{"formula": "VPtTe4", "sg": "P-3m1", "xc": "DFT-LDA", "remark": "another spin order may be lower", "magnetic moment per formula unit [μB]": 1.49}
{"formula": "lithium orthotantalate", "sg": "I4/mmm", "xc": "DFT (r2SCAN)", "total magnetic moment [μB/formula unit]": 0.00}
{"formula": "Mn4GaC2As", "sg": "P-6m2", "xc": "DFT (PBEsol)", "remark": "other calculations of this phase find no net moment", "total magnetic moment [μB per formula unit]": 6.46}
{"formula": "Sc2Co3Si5", "sg": "C2/c", "xc": "DFT (r2SCAN)", "remark": "the magnetic order is undecided", "magnetic moment [μB per formula unit]": 0.00}
{"formula": "Zn3MnCr8Se16", "sg": "R3m", "xc": "DFT (r2SCAN)", "total spin moment [μB per formula unit]": 29.00}
{"formula": "rutile VO2", "sg": "P42/mnm", "xc": "SCAN", "total magnetic moment per formula unit [μB]": 1.00}
{"formula": "fct iron platinum", "xc": "hybrid DFT (HSE06)", "magnetic moment per formula unit [μB]": 3.65}
{"formula": "Na5InS4", "sg": "I-42d", "xc": "DFT (r2SCAN)", "magnetic moment per formula unit [μB]": 0.00}
{"formula": "KLi2ZrP2", "sg": "P-3m1", "xc": "r2SCAN+rVV10", "total spin moment [μB per formula unit]": 0.00}
{"formula": "BaGaSi", "sg": "P63/mmc", "xc": "r2SCAN+rVV10", "total magnetic moment [μB per formula unit]": 0.00}
{"formula": "Sc2ZrZn", "sg": "P4mm", "xc": "DFT (r2SCAN)", "net magnetic moment [μB per formula unit]": 0.00}
{"formula": "Pb2FeN2", "sg": "I4/mmm", "xc": "rev-vdW-DF2", "remark": "another spin order may be lower", "net moment [μB/formula unit]": 3.37}